Simulation summary

C₁₃H₁₀Cl₂N₂O [P1̄] was studied in r2SCAN+rVV10 shifted to the HSE06 gap, where its refractive index n for 589 nm light polarised at 28° to the c axis equals 1.54, its refractive index n for 589 nm light polarised at 63° to the c axis equals 2.03 and its principal refractive index at 589 nm (40° from a) equals 2.11.